Calculated properties

## TiRh3 [Pm-3m], +1.5% uniaxial strain along [001]
PBEsol results
lowest optical phonon at the zone centre (negative if imaginary): 166.8 cm⁻¹

## orthorhombic MgPtSc [Cmcm], under biaxial strain of -4.5% in the (001) plane, other dimensions fixed
PET-OMat-S (machine-learned potential) results
lowest optical phonon at the zone centre (negative if imaginary): 70.04 cm⁻¹

## orthorhombic Mo3Ti [Immm]
PBEsol results
lowest optical phonon at the zone centre (negative if imaginary): 190.0 cm⁻¹
electron-phonon coupling constant λ: 0.305
electrons' mean free path at 300 K: 11.43 nm

## tetragonal AsCu2SiSr [I4mm]
PET-OMAD-S (machine-learned potential) results
lowest optical phonon at the zone centre (negative if imaginary): 53.97 cm⁻¹

## orthorhombic PdPtTa2 [Cmmm], +1% biaxial strain parallel to (001)
HSE06 results
lowest optical phonon at the zone centre (negative if imaginary): 54.36 cm⁻¹

## rhombohedral Cl6KPb2Tl [R3]
LDA results
remark: doubtful: it relaxed to a cell whose proportions differ from the given one's by over 8%
lowest optical phonon at the zone centre (negative if imaginary): 38.75 cm⁻¹

## rhombohedral SeTi3 [R-3c]
LDA results
lowest optical phonon at the zone centre (negative if imaginary): -46.75 cm⁻¹

## SbNO [Cc], +0.5% biaxial strain in the (001) plane
PBEsol results
lowest optical phonon at the zone centre (negative if imaginary): 128.9 cm⁻¹
mean electronic relative permittivity: 4.360
long-wavelength refractive index (mean over directions): 2.088

## triclinic AgAl7 [P-1]
PBEsol results
lowest optical phonon at the zone centre (negative if imaginary): 85.22 cm⁻¹
electron-phonon coupling constant λ: 0.485
electrons' mean free path at 300 K: 12.08 nm

## Zn2Hg4Se3S3 [P1], on the lattice of Cd2Hg4Se3S3
PBEsol results
lowest optical phonon at the zone centre (negative if imaginary): 28.80 cm⁻¹

## triclinic F4MoN2 [P-1], at 1 gigapascals
r2SCAN+rVV10 results
lowest optical phonon at the zone centre (negative if imaginary): 35.11 cm⁻¹

## cubic Ag2CaIn [Fm-3m], at 4.5 gigapascals
HSE06 results
lowest optical phonon at the zone centre (negative if imaginary): 80.04 cm⁻¹